DFT results

We ran r2SCAN meta-GGA on Sc3InCN (P-3m1) and found that its width of the energy range where the principal components of Re ε differ in sign is 0.00 eV and its interband ε2 averaged over 800–2500 nm is 20.

When holes in La2Pt2O7 (Fd-3m) is calculated with r2SCAN with spin–orbit coupling (remark: The undoped crystal's own electrons and holes change the coefficient by 10 μV/K or more up to 10¹⁹ per cm³ at 900 K, and the second set's often at heavier doping and lower temperature too. Those values, of which some even have their sign reversed, hang on the gap, and on giving electrons and holes the same relaxation time. r2SCAN usually makes a gap too narrow. HSE06 gives these bands a gap of 2.43 eV; The holes are so heavy that they may hop rather than move in bands, which the calculation assumes), the Seebeck coefficient α for a doping density of 1e+18/cm³ at 600 K is 858 μV K⁻¹, the Seebeck coefficient α for a doping density of 1e+19/cm³ at 600 K is 661 μV K⁻¹, the Seebeck coefficient α for a doping density of 1e+20/cm³ at 600 K is 463 μV K⁻¹ and the Seebeck coefficient α for a doping density of 1e+21/cm³ at 600 K is 264 μV K⁻¹.